Calculations on LiVPtHg [F-43m] with HSE06 hybrid DFT yield a cell volume of 240.1 Å³ and a number of atoms in the cell of 16.

With r2SCAN meta-GGA, we obtain for Pm₁₆MoSe₇O₄₈ [P1̄, #2] a cell volume of 944.6 Å³ and a number of formula units Z of 1.